1. BAM (MgAlB$_{14}$), calculated at 600 K: r2SCAN meta-GGA cubic forces at classical thermal displacements percent of harmonic 18, four phonon percent of heat carrying phonons scattering 12, tunnelling percent of conductivity 20